Computed values

Pd₂CuSn (space group P4/mmm) by PET-OMAD-S (machine-learned potential) -> mean atomic volume 15.0 Å³/atom
AlB2N3 (space group P3m1), at 4.5 GPa by r2SCAN0 -> mean atomic volume 7.2 Å³/atom
LaYMn₂Ru₂P₄ (space group C222) by vdW-DF3-opt2 -> mean atomic volume 15.6 Å³/atom
RuSn (space group Pm-3m) by r2SCAN meta-GGA -> mean atomic volume 16.6 Å³/atom